Q: What does HSEsol give for Ti₈La₈Sb₇PO₄₈ [P312, #149]?
A: The unit-cell volume is 938.2 Å³, the number of atoms in the cell is 72 and the volume per atom is 13.03 Å³.

Task: estimate the DFT (r2SCAN) result for cotunnite-type calcium hydride.
Answer: unit-cell volume 142.1 Å³ and number of atoms in the cell 12

Q: What does DFT (r2SCAN) give for NbP₂ (niobium diphosphide) [C2/m, #12]?
A: The unit cell volume (12 atoms) is 193.1 Å³.

Q: What does GFN1-xTB (tight binding) give for ordered In₀.₄Ga₀.₆P [C2, #5]?
A: The unit cell volume is 472.5 Å³ and the number of atoms in the cell is 20.

Q: What does r2SCAN0 give for AlCoO₃ [R3c, #161]?
A: The volume of the conventional unit cell (hexagonal axes, Z = 6) is 249.3 Å³.

Q: What does r2SCAN+rVV10 give for CaFeO3 [Pnma]?
A: The unit cell volume is 208.7 Å³ and the number of atoms in the cell is 20.

Task: estimate the rMS-RPBEl result for V3Pt [Pm-3m].
Answer: cell volume 55.27 Å³ and number of atoms in the cell 4

Q: What does MACE-MPA-0 (machine-learned potential) give for Cd₂SeTe [R3m, #160]?
A: The cell volume (hexagonal axes) is 400.8 Å³, the number of formula units Z is 3 and the volume per atom is 33.40 Å³.

Q: What does rSCAN give for ordered Zr₀.₅Ti₀.₅ [Pm3̄m, #221]?
A: The unit cell volume (2 atoms) is 39.74 Å³ and the volume per atom is 19.87 Å³.

Task: estimate the PET-MAD-S 1.6 (machine-learned potential) result for Na4PNBr2 [P3m1].
Answer: unit cell volume (Z = 1) 181.6 Å³

Task: estimate the r2SCAN+rVV10 result for Sb2SeI [P-3m1].
Answer: unit cell volume (8 atoms) 262.2 Å³

Q: What does MACE-MPA-0 (machine-learned potential) give for ZrSi₂ (zirconium disilicide) [P2₁/m, #11]?
A: The unit cell volume (6 atoms) is 100.2 Å³.

Task: estimate the r2SCAN+U result for Li8Mn2Pa2O11 [P1].
Answer: unit cell volume (Z = 1) 255.8 Å³

Task: estimate the hybrid DFT (HSE06) result for LiSe [P1̄, #2].
Answer: cell volume V (4 atoms) 84.28 Å³

Task: estimate the DFT (r2SCAN) result for InAuF₆ [P4₁2₁2, #92].
Answer: volume of the unit cell (Z = 8) 876.2 Å³

Task: estimate the DFT (PBEsol) result for Np₂SO [P4/mmm, #123].
Answer: conventional cell volume 67.57 Å³, number of formula units Z 1 and volume per atom 16.89 Å³

Task: estimate the DFT (PBEsol) result for In2AgAuAs4 [P-1].
Answer: unit-cell volume (Z = 1) 173.1 Å³ and volume per atom 21.63 Å³

Q: What does DFT (r2SCAN) give for Y3PdZn2 [P4/mmm]?
A: The cell volume (Z = 1) is 133.0 Å³.

Q: What does r2SCAN+rVV10 give for ZnLuRbS₃ [Cmcm, #63]?
A: The unit cell volume is 584.4 Å³ and the number of atoms in the cell is 24.

Task: estimate the MACE-MPA-0 (machine-learned potential) result for Ca₃SrO₄ [Pm3̄m, #221].
Answer: volume of the unit cell 120.4 Å³ and number of formula units Z 1

Task: estimate the DFT (r2SCAN) result for In₄RuCa [Pmma, #51].
Answer: volume of the unit cell 278.9 Å³, number of formula units Z 2 and volume per atom 23.24 Å³

Q: What does DFT (r2SCAN) give for B1-molybdenum mononitride?
A: The unit-cell volume (Z = 4) is 81.17 Å³.

Q: What does DFT (r2SCAN) give for TcCeAsN [P4/nmm, #129]?
A: The cell volume is 139.8 Å³ and the number of formula units Z is 2.

Q: What does PET-OMAD-S (machine-learned potential) give for ordered HgSe₀.₂₅Te₀.₇₅ [I4̄2m, #121]?
A: The unit-cell volume (16 atoms) is 530.2 Å³.